Computed values

- MoTi3C3 in Cmcm, No. 63: r²SCAN avg. Bader vol. (Ti) 8.4 Å^3, avg. Bader vol. (Mo) 17.4 Å^3, avg. Bader vol. (C) 12.0 Å^3
- RhNi3Mg2 in P6_3/mmc, No. 194: r²SCAN avg. Bader vol. (Mg) 5.6 Å^3, avg. Bader vol. (Ni) 15.7 Å^3, avg. Bader vol. (Rh) 22.4 Å^3
- C3H5N5O in P2_1/c, No. 14: r2SCAN+rVV10 avg. Bader vol. (C) 5.0 Å^3, avg. Bader vol. (H) 2.5 Å^3, avg. Bader vol. (O) 16.0 Å^3, avg. Bader vol. (N) 16.2 Å^3
- PuK2Se3 in C2/m, No. 12: r2SCAN+rVV10 avg. Bader vol. (K) 21.6 Å^3, avg. Bader vol. (Pu) 20.5 Å^3, avg. Bader vol. (Se) 39.7 Å^3
- VK2CsF6 in P2_1/c, No. 14: r2SCAN+U avg. Bader vol. (Cs) 35.8 Å^3, avg. Bader vol. (K) 19.7 Å^3, avg. Bader vol. (V) 7.8 Å^3, avg. Bader vol. (F) 16.5 Å^3
- Co6Ni5Ir in Cmmm: r²SCAN avg. Bader vol. (Co) 10.4 Å^3, avg. Bader vol. (Ni) 10.8 Å^3, avg. Bader vol. (Ir) 16.2 Å^3
- GaTlOSe in Pca2_1, No. 29: r2SCAN+rVV10 avg. Bader vol. (Tl) 29.7 Å^3, avg. Bader vol. (Ga) 10.7 Å^3, avg. Bader vol. (O) 15.6 Å^3, avg. Bader vol. (Se) 31.9 Å^3
- sodium trifluoromanganate in Pnma, No. 62: r2SCAN+U avg. Bader vol. (Na) 8.3 Å^3, avg. Bader vol. (Mn) 9.9 Å^3, avg. Bader vol. (F) 15.0 Å^3
- BiLuBa2O6 in R-3, No. 148: r²SCAN avg. Bader vol. (Ba) 23.1 Å^3, avg. Bader vol. (Lu) 11.4 Å^3, avg. Bader vol. (Bi) 12.0 Å^3, avg. Bader vol. (O) 14.2 Å^3
- KGaThBr6 in P-31c: r2SCAN+rVV10 avg. Bader vol. (K) 22.4 Å^3, avg. Bader vol. (Ga) 23.8 Å^3, avg. Bader vol. (Th) 21.4 Å^3, avg. Bader vol. (Br) 43.5 Å^3
- AlCr in P4/nmm, No. 129: r²SCAN avg. Bader vol. (Cr) 14.3 Å^3, avg. Bader vol. (Al) 12.9 Å^3
- GaNiCe in Pnma, No. 62: r²SCAN avg. Bader vol. (Ce) 20.6 Å^3, avg. Bader vol. (Ni) 16.6 Å^3, avg. Bader vol. (Ga) 17.8 Å^3